First-principles data

| crystal | space group | method | result |
|---|---|---|---|
| tetragonal HgZnSi2P4 | I-4, tetragonal | DFT-PBEsol | volume of the conventional unit cell (16 atoms) 316.0 Å³ |
| Hf2SSeTe2 | Cm | PBE+D3(BJ) | volume of the conventional unit cell (24 atoms) 629.2 Å³ |
| orthorhombic Rb3AsSe4 | Pnma, orthorhombic | DFT-r2SCAN | volume of the conventional unit cell 1127 Å³; number of formula units Z 4 |
| monoclinic TiSr3Ba3O8 | C2/m, monoclinic | DFT-PBEsol | volume of the conventional unit cell (30 atoms) 543.8 Å³ |
| rhombohedral TaTiC2 | R-3m, rhombohedral | DFT-PBE | volume of the conventional unit cell (hexagonal axes, 12 atoms) 128.8 Å³ |
| rhombohedral Al3PtNa2O6 | R-3m, rhombohedral | DFT-r2SCAN | volume of the conventional unit cell (hexagonal axes) 349.6 Å³; number of atoms in the cell 36 |
| tetragonal ReSr2BaO6 | I4/m, tetragonal | DFT-PBEsol | volume of the conventional unit cell 308.7 Å³; number of formula units Z 2 |
| 1T-NiLi2O2 | - | r2SCAN+U | volume of the conventional unit cell (5 atoms) 41.55 Å³ |
| tetragonal AgCu | P4/nmm, tetragonal | DFT-r2SCAN | volume of the conventional unit cell 172.7 Å³; number of formula units Z 6 |
| CaSc5Ga6 | C2/m | DFT-r2SCAN | volume of the conventional unit cell 464.4 Å³; number of atoms in the cell 24 |
| rhombohedral Ba5OS4 | R-3m, rhombohedral | DFT-r2SCAN | volume of the conventional unit cell (hexagonal axes, 30 atoms) 912.3 Å³ |
| rock-salt scandium mononitride | Fm-3m, cubic | DFT-r2SCAN | volume of the conventional unit cell (Z = 4) 90.96 Å³ |
| tetragonal Zn4CsP2As | P4/mmm, tetragonal | MACE-MPA-0 (machine-learned potential) | volume of the conventional unit cell (Z = 1) 183.7 Å³; volume per atom 22.96 Å³ |
| hexagonal CrP2 (chromium diphosphide) | P-6m2, hexagonal | DFT-r2SCAN | volume of the conventional unit cell (Z = 1) 43.11 Å³ |
| BaS3 | P-421m | DFT-PBE | volume of the conventional unit cell 205.5 Å³; number of atoms in the cell 8 |
| monoclinic RuNiCaO6 | C2, monoclinic | r2SCAN+U | volume of the conventional unit cell (Z = 2) 214.4 Å³ |